Simulation summary

- Cr4GeSiC2 (space group P-6m2): r2SCAN meta-GGA shear modulus G 83.4 GPa, Young modulus 208 GPa, Poisson's ratio ν 0.25, D_calc 6.11 g/cm^3, B 136 GPa, universal elastic anisotropy index 0.35
- MnFe₂Co₂ (space group Fmmm, #69), (001) surface plane, 9.9 Å thick film: PBEsol+DMFT maximum PM-phase persistent d-shell moment 2.856 μB, maximum equal-time d-shell moment 3.233 μB
- Ta₂V₃Mo (space group R3̄m, #166), Nb_{V} defect, 1 in every 12 substituted: HSE06 hybrid DFT energy of substitution 0.61 eV
- AuSbI₄ (space group C2/c, #15): r2SCAN+rVV10 average QTAIM atomic volume of Au 33.4 Å^3, average QTAIM atomic volume of Sb 23.2 Å^3, average QTAIM atomic volume of I 46.2 Å^3
- Sc2Ni2Be (space group C2/c): r2SCAN meta-GGA first-neighbor distance r(Ni–Be) 2.26 angstrom, first-neighbor distance r(Sc–Ni) 2.65 angstrom
- CaB₂C₂ (space group I4/mcm, #140), La_{Ca} defect, in the growth regime where the defect forms most readily: r2SCAN with HSE06 band edges defect formation energy at mid-gap -0.33 eV
- Ti₂Co₃Ni (space group R3̄m, #166): r2SCAN meta-GGA formation enthalpy -0.26 eV/atom
- CaSn(AsO₄)₂ (space group C2/m, #12): r2SCAN shifted to the HSE06 gap photon energy at which the direct absorption coefficient reaches 1 μm⁻¹ 4.85 eV, calculated absorption onset relative to the band gap 0.53 eV, photon energy at which the direct absorption coefficient reaches 10 μm⁻¹ 5.94 eV, α at 589 nm (direct transitions only) 0.00 per μm, maximum theoretical PV efficiency for a 0.5-micrometer-thick absorber (direct absorption only) 0.0 %
- ScNiCu (space group Imma, #74): DFT-LDA (remark: doubtful: it includes the strain energy of another functional's geometry) formation enthalpy -0.39 eV/atom
- Cs₂PaNpS₄ (space group P2/m, #10): r2SCAN+rVV10 magnetization M 0.00 Bohr magnetons per atom
- KAgSe₂ (space group C2/c, #15): HSE06 hybrid DFT calculated direct band gap 1.75 eV, calculated Eg^SOC 1.56 eV
- Sr4Ru3O12 (space group Pmn21): r2SCAN meta-GGA orbital-resolved DOS at EF for Sr 4d (eV⁻¹ per Sr atom) 0.040, orbital-resolved DOS at EF for Ru 4d (eV⁻¹ per Ru atom) 0.73, orbital-resolved DOS at EF for O 2p (eV⁻¹ per O atom) 0.24
- Hf₂AgAu₃ (space group P4mm, #99): r2SCAN meta-GGA plasma frequency ωp 2.67 eV, vF,rms 4.34 ×10⁵ m/s, ρ0 × λ 32.3 ×10⁻¹⁶ Ω m², lowest Drude plasma frequency 1.86 eV, maximum plasma frequency 2.99 eV, resistivity × MFP along the best axis 26.4 ×10⁻¹⁶ Ω m²
- Mg₂Cd₃TeS₄ (space group I4̄m2, #119), V_{Te} defect: r2SCAN+rVV10 with HSE06 band edges zero-phonon transition energy for hole capture by the q = -1 defect 1.07 eV, relaxation energy for hole capture in charge state -1 0.42 eV, mean phonon energy of the q → q + 1 hole-capture transition with q = -1 23 meV, classical barrier ΔEb for non-radiative hole capture in the -1 charge state 0.25 eV, vertical emission energy for radiative hole capture by the -1 state 0.65 eV, PL FWHM (300 K, hole capture, initial charge -1) 0.36 eV
- TiPtZn (space group P6̄2m, #189): r2SCAN meta-GGA reflectivity at 450 nm 53 %, reflectivity at 550 nm 55 %, reflectivity at 633 nm 58 %, reflectivity at 650 nm 58 %
- CoCu₅ (space group P4/mmm, #123), under uniaxial strain of +0.75% in the [001] direction: MEAM (force field) E(ε) − E(0) 0.186 meV/atom, σ (uniaxial, tension positive) 0.679 GPa